Computed values

We ran DFT-r2SCAN on B2 Dy1 Ir2 in #70 and found that its DOS at the Fermi level is 0.41 per eV per atom.
When Ag1 Au1 Zr6 in #139 is calculated with DFT-r2SCAN, the DOS at the Fermi level is 0.64 per eV per atom.
We ran DFT-r2SCAN on Au1 C1 N1 Ti3 in #164 and found that its DOS at the Fermi level is 0.28 per eV per atom.
We ran DFT-r2SCAN on Au4 Mg2 Rh1 in #139 and found that its DOS at the Fermi level is 0.33 per eV per atom.
We ran DFT-r2SCAN on Ag2 La1 Sn1 in #225 and found that its DOS at the Fermi level is 0.43 per eV per atom.
We ran DFT-r2SCAN on Au2 La1 Si2 Y1 in #164 and found that its DOS at the Fermi level is 0.36 per eV per atom.
We ran DFT-r2SCAN on In3 Ni1 Y4 in #123 and found that its DOS at the Fermi level is 0.54 per eV per atom.
We ran DFT-r2SCAN on Yb3SiO in Pnma and found that its DOS at the Fermi level is 0.35 per eV per atom.
We ran DFT-r2SCAN on C2 Co1 Ti4 in #63 and found that its DOS at the Fermi level is 0.39 per eV per atom.
We ran DFT-r2SCAN on BaY3Ir in P21/m and found that its DOS at the Fermi level is 0.82 per eV per atom.
When Co1 Fe1 Y2 in #160 is calculated with r²SCAN+rVV10, the DOS at the Fermi level is 0.40 per eV per atom.
We ran DFT-r2SCAN on NiAs-type PdTe and found that its DOS at the Fermi level is 0.53 per eV per atom.
When CsTc(PO4)2 in R-3 is calculated with DFT-r2SCAN, the DOS at the Fermi level is 0.17 per eV per atom.
When Ga1 Mg1 Y1 in #194 is calculated with DFT-r2SCAN, the DOS at the Fermi level is 0.16 per eV per atom.
We ran DFT-r2SCAN on LaIrAl2 in R-3m and found that its DOS at the Fermi level is 0.67 per eV per atom.
We ran DFT-r2SCAN on CaPdAuGe2 in I-4m2 and found that its DOS at the Fermi level is 0.41 per eV per atom.
When Sc3IrGa5 in P-62m is calculated with DFT-r2SCAN, the DOS at the Fermi level is 0.29 per eV per atom.
When SrNi3Sn2 in C2/m is calculated with DFT-r2SCAN, the DOS at the Fermi level is 0.61 per eV per atom.
We ran DFT-r2SCAN on MnS2 in Fd-3m and found that its DOS at the Fermi level is 0.022 per eV per atom.
When TiPd9Te2 in P4/mmm is calculated with DFT-r2SCAN, the DOS at the Fermi level is 0.69 per eV per atom.
When Al3 P1 Ru4 in #47 is calculated with DFT-r2SCAN, the DOS at the Fermi level is 0.44 per eV per atom.
We ran DFT-r2SCAN on Ag2 Ca1 Ge1 in #8 and found that its DOS at the Fermi level is 0.34 per eV per atom.
We ran DFT-r2SCAN on Ni3SnSe2S2 in C2 and found that its DOS at the Fermi level is 0.35 per eV per atom.
We ran DFT-r2SCAN on Fe1 Mn6 N2 Sn1 in #123 and found that its DOS at the Fermi level is 0.35 per eV per atom.
We ran DFT-r2SCAN on Ba1 Pt1 Sn1 Zn2 in #107 and found that its DOS at the Fermi level is 0.42 per eV per atom.
We ran DFT-r2SCAN on Ag2 Au6 Si1 in #189 and found that its DOS at the Fermi level is 0.23 per eV per atom.
We ran DFT-r2SCAN on As3 Cu2 P1 Si2 in #5 and found that its DOS at the Fermi level is 0.51 per eV per atom.
We ran DFT-r2SCAN on As1 Cu1 Nb2 in #11 and found that its DOS at the Fermi level is 0.30 per eV per atom.
We ran DFT-r2SCAN on As2 Pt3 in #15 and found that its DOS at the Fermi level is 0.32 per eV per atom.
When La4BiPSe2 in P2/m is calculated with r²SCAN+rVV10, the DOS at the Fermi level is 0.43 per eV per atom.
We ran DFT-r2SCAN on WCo4Ni15 in P4/mmm and found that its DOS at the Fermi level is 1.07 per eV per atom.
When Cu8 Pd1 in #139 is calculated with DFT-r2SCAN, the DOS at the Fermi level is 0.27 per eV per atom.